Simulation summary

With r²SCAN, we obtain for YAgZn3 (Cmcm) an energy above hull of 62 meV/atom, a cohesive energy of 2.56 eV/atom, a states at Fermi level of 0.55 per eV per atom, an unenhanced Sommerfeld coefficient of 6.50 mJ/(mol K²) and a density of 7.01 g/cm³.
With r²SCAN, we obtain for Ba2Mg2SnSi (P4mm) an energy above hull of 16 meV/atom, a cohesive energy of 3.14 eV/atom, a states at Fermi level of 0.09 per eV per atom, an unenhanced Sommerfeld coefficient of 1.20 mJ/(mol K²), a density of 4.22 g/cm³ and a formation energy with spin-orbit coupling of -0.573 eV/atom.
With r²SCAN, we obtain for La3Cu2Ag (P4/mmm) an energy above hull of 39 meV/atom, a cohesive energy of 3.90 eV/atom, a states at Fermi level of 0.74 per eV per atom, an unenhanced Sommerfeld coefficient of 10.44 mJ/(mol K²) and a density of 7.10 g/cm³.
Calculations on BaMnN3 (Cmcm) with r²SCAN yield an energy above hull of 9 meV/atom, a cohesive energy of 4.57 eV/atom, a states at Fermi level of 0.18 per eV per atom, an unenhanced Sommerfeld coefficient of 2.10 mJ/(mol K²) and a density of 5.18 g/cm³.
With r²SCAN, we obtain for Y3Mg2Rh3Zn (Amm2) an energy above hull of 8 meV/atom, a cohesive energy of 4.42 eV/atom, a states at Fermi level of 0.49 per eV per atom, an unenhanced Sommerfeld coefficient of 10.44 mJ/(mol K²) and a density of 6.38 g/cm³.
Calculations on LaSb2O6 (P-31m) with r²SCAN yield an energy above hull of 153 meV/atom, a cohesive energy of 4.97 eV/atom, a states at Fermi level of 0.25 per eV per atom, an unenhanced Sommerfeld coefficient of 5.22 mJ/(mol K²), a density of 5.96 g/cm³ and a formation energy with spin-orbit coupling of -2.067 eV/atom.
Calculations on Zr6GeAs3P2 (C2/m) with r²SCAN yield an energy above hull of 62 meV/atom, a cohesive energy of 5.76 eV/atom, a states at Fermi level of 0.40 per eV per atom, an unenhanced Sommerfeld coefficient of 11.3 mJ/(mol K²) and a density of 6.35 g/cm³.
Calculations on Pd2Pt8Ge (C2/m) with r²SCAN yield an energy above hull of 58 meV/atom, a cohesive energy of 5.32 eV/atom, a states at Fermi level of 1.05 per eV per atom, an unenhanced Sommerfeld coefficient of 27.3 mJ/(mol K²), a density of 18.38 g/cm³ and a formation energy with spin-orbit coupling of -0.080 eV/atom.
Calculations on Zr4ON (C2/c) with r²SCAN yield an energy above hull of 127 meV/atom, a cohesive energy of 6.62 eV/atom, a states at Fermi level of 0.64 per eV per atom, an unenhanced Sommerfeld coefficient of 9.00 mJ/(mol K²) and a density of 6.78 g/cm³.
With r²SCAN, we obtain for SrCa4Pd2 (P2_1/m) an energy above hull of 53 meV/atom, a cohesive energy of 3.03 eV/atom, a states at Fermi level of 0.49 per eV per atom, an unenhanced Sommerfeld coefficient of 8.05 mJ/(mol K²) and a density of 3.50 g/cm³.
Calculations on CsAg4Pb3Cl12 (R32) with r2SCAN+rVV10 yield an energy above hull of 157 meV/atom, a cohesive energy of 2.98 eV/atom, a states at Fermi level of 0.40 per eV per atom, an unenhanced Sommerfeld coefficient of 19.0 mJ/(mol K²), a density of 4.19 g/cm³ and a formation energy with spin-orbit coupling of -1.011 eV/atom.
Calculations on Bi10Se3 (R-3m) with r2SCAN+rVV10 yield an energy above hull of 8 meV/atom, a cohesive energy of 2.74 eV/atom, a states at Fermi level of 0.07 per eV per atom, an unenhanced Sommerfeld coefficient of 2.2 mJ/(mol K²), a density of 9.05 g/cm³ and a formation energy with spin-orbit coupling of -0.133 eV/atom.
With r2SCAN+rVV10, we obtain for Na2CeCu2Te4 (C2/m) an energy above hull of 36 meV/atom, a cohesive energy of 3.65 eV/atom, a states at Fermi level of 0.47 per eV per atom, an unenhanced Sommerfeld coefficient of 9.90 mJ/(mol K²), a density of 5.57 g/cm³ and a formation energy with spin-orbit coupling of -0.880 eV/atom.
With r²SCAN, we obtain for YTaCo (P4/nmm) an energy above hull of 45 meV/atom, a cohesive energy of 5.69 eV/atom, a states at Fermi level of 0.82 per eV per atom, an unenhanced Sommerfeld coefficient of 5.76 mJ/(mol K²), a density of 9.19 g/cm³ and a formation energy with spin-orbit coupling of -0.099 eV/atom.
With r²SCAN, we obtain for LaAg4Ga8 (I4/mmm) an energy above hull of 89 meV/atom, a cohesive energy of 3.08 eV/atom, a states at Fermi level of 0.31 per eV per atom, an unenhanced Sommerfeld coefficient of 9.5 mJ/(mol K²) and a density of 7.80 g/cm³.
Calculations on BaAg5Ga2 (Immm) with r²SCAN yield an energy above hull of 77 meV/atom, a cohesive energy of 2.90 eV/atom, a states at Fermi level of 0.43 per eV per atom, an unenhanced Sommerfeld coefficient of 8.08 mJ/(mol K²) and a density of 7.90 g/cm³.
With r²SCAN, we obtain for ordered Hf0.5Ti0.5Fe (Fm-3m) an energy above hull of 72 meV/atom, a cohesive energy of 5.23 eV/atom, a states at Fermi level of 0.16 per eV per atom, an unenhanced Sommerfeld coefficient of 0.76 mJ/(mol K²), a density of 10.03 g/cm³ and a formation energy with spin-orbit coupling of -0.147 eV/atom.
Calculations on LiTl3U2S6 (C2/m) with r2SCAN+rVV10 yield an energy above hull of 5 meV/atom, a cohesive energy of 4.54 eV/atom, a states at Fermi level of 0.18 per eV per atom, an unenhanced Sommerfeld coefficient of 5.0 mJ/(mol K²), a density of 6.99 g/cm³ and a formation energy with spin-orbit coupling of -1.245 eV/atom.
Calculations on La6Zn5Bi (Cmmm) with r²SCAN yield an energy above hull of 54 meV/atom, a cohesive energy of 3.21 eV/atom, a states at Fermi level of 0.70 per eV per atom, an unenhanced Sommerfeld coefficient of 19.7 mJ/(mol K²), a density of 6.83 g/cm³ and a formation energy with spin-orbit coupling of -0.437 eV/atom.
With r²SCAN, we obtain for La3In2Ga2 (C2/m) an energy above hull of 44 meV/atom, a cohesive energy of 3.87 eV/atom, a states at Fermi level of 0.64 per eV per atom, an unenhanced Sommerfeld coefficient of 10.57 mJ/(mol K²) and a density of 6.45 g/cm³.
Calculations on Sc6SbAs2Te3 (C2/m) with r²SCAN yield an energy above hull of 41 meV/atom, a cohesive energy of 4.69 eV/atom, a states at Fermi level of 0.41 per eV per atom, an unenhanced Sommerfeld coefficient of 11.5 mJ/(mol K²), a density of 5.36 g/cm³ and a formation energy with spin-orbit coupling of -1.409 eV/atom.
With r²SCAN, we obtain for Mg2Rh3O8 (C2/m) an energy above hull of 106 meV/atom, a cohesive energy of 4.74 eV/atom, a states at Fermi level of 0.36 per eV per atom, an unenhanced Sommerfeld coefficient of 11.0 mJ/(mol K²) and a density of 5.51 g/cm³.
Calculations on Fe2Co3Pt2 (C2/m) with r²SCAN yield an energy above hull of 109 meV/atom, a cohesive energy of 5.11 eV/atom, a states at Fermi level of 0.53 per eV per atom, an unenhanced Sommerfeld coefficient of 8.68 mJ/(mol K²), a density of 12.61 g/cm³ and a formation energy with spin-orbit coupling of -0.119 eV/atom.
Calculations on Ca2AuSn (P4/mmm) with r²SCAN yield an energy above hull of 34 meV/atom, a cohesive energy of 3.48 eV/atom, a states at Fermi level of 0.42 per eV per atom, an unenhanced Sommerfeld coefficient of 3.96 mJ/(mol K²), a density of 6.39 g/cm³ and a formation energy with spin-orbit coupling of -0.772 eV/atom.
Calculations on V6PtSb (Pm-3) with r²SCAN yield an energy above hull of 63 meV/atom, a cohesive energy of 4.85 eV/atom, a states at Fermi level of 0.98 per eV per atom, an unenhanced Sommerfeld coefficient of 18.48 mJ/(mol K²), a density of 8.98 g/cm³ and a formation energy with spin-orbit coupling of -0.327 eV/atom.
Calculations on ZrIrGa (Pnma) with r²SCAN yield an energy above hull of 21 meV/atom, a cohesive energy of 6.13 eV/atom, a states at Fermi level of 0.49 per eV per atom, an unenhanced Sommerfeld coefficient of 3.51 mJ/(mol K²), a density of 11.34 g/cm³ and a formation energy with spin-orbit coupling of -0.908 eV/atom.
With r2SCAN+rVV10, we obtain for FrYbS2 (R-3m) an energy above hull of 0.0 meV/atom, a states at Fermi level of 0.37 per eV per atom, an unenhanced Sommerfeld coefficient of 3.52 mJ/(mol K²), a density of 6.65 g/cm³ and a formation energy with spin-orbit coupling of -1.890 eV/atom.
With r²SCAN, we obtain for ε-Cu3Sn (Pmmn) an energy above hull of 32 meV/atom, a cohesive energy of 3.70 eV/atom, a states at Fermi level of 0.26 per eV per atom, an unenhanced Sommerfeld coefficient of 2.48 mJ/(mol K²), a density of 9.16 g/cm³ and a formation energy with spin-orbit coupling of 0.034 eV/atom. Experiment gives it a density of 8.9 g/cm³ (orthorhombic Cu3Ti type) and a formation enthalpy of -32.8 kJ/mol (orthorhombic Cu3Ti type).
Calculations on LaNiCuSn2 (P4/nmm) with r²SCAN yield an energy above hull of 0.0 meV/atom, a cohesive energy of 4.36 eV/atom, a states at Fermi level of 0.42 per eV per atom, an unenhanced Sommerfeld coefficient of 4.95 mJ/(mol K²), a density of 7.96 g/cm³ and a formation energy with spin-orbit coupling of -0.564 eV/atom.
With r²SCAN, we obtain for Y4CoGa12 (Im-3m) an energy above hull of 29 meV/atom, a cohesive energy of 3.82 eV/atom, a states at Fermi level of 0.27 per eV per atom, an unenhanced Sommerfeld coefficient of 10.7 mJ/(mol K²) and a density of 6.73 g/cm³.
With r²SCAN, we obtain for Sr2Ag17 (R-3m) an energy above hull of 6 meV/atom, a cohesive energy of 2.86 eV/atom, a states at Fermi level of 0.25 per eV per atom, an unenhanced Sommerfeld coefficient of 11.2 mJ/(mol K²) and a density of 8.77 g/cm³.
Calculations on SrCaAl4 (F-43m) with r²SCAN yield an energy above hull of 18 meV/atom, a cohesive energy of 3.35 eV/atom, a states at Fermi level of 0.44 per eV per atom, an unenhanced Sommerfeld coefficient of 6.18 mJ/(mol K²) and a density of 2.92 g/cm³.